Calculated properties

r2SCAN+U gives the (10-4) Magnéli phase V₉O₁₇ surface a NH₃ adsorption energy at a metal or metalloid cation site of -1.71 eV.